DFT (PBEsol) run on Mg₂SnSiO₆ (No. 146) finished: birefringence (extraordinary less ordinary index) = -0.107